{"formula": "half-Heusler TaRuSb", "case": "uniaxial [001] strain of +2.4%", "xc": "PBEsol on HSE06 bands + SOC", "300 K hole mobility μp, avg. over crystal directions [cm2/V·s]": 105.5, "μp (∥ stress, 300 K) [cm2/V·s]": 121.4, "μp (⊥ stress, avg., 300 K) [cm2/V·s]": 97.62}